formula  space group  functional  result
NiCu  Cmmm  r2SCAN meta-GGA  plasma energy 5.68 eV; rms band velocity at the Fermi level 4.80 ×10⁵ m/s; ρ0 × λ 7.75 ×10⁻¹⁶ Ω m²; minimum plasma energy ħω_p 5.22 eV; maximum plasma energy ħω_p 5.92 eV; resistivity scaling figure of merit ρλ for the best axis 6.66 ×10⁻¹⁶ Ω m²
Y₃Mg₃CuAu₂  P6̄2m  r2SCAN meta-GGA  minimum Mg–Cu interatomic distance 2.70 Å; minimum Mg–Au interatomic distance 2.97 Å; minimum Y–Au interatomic distance 3.04 Å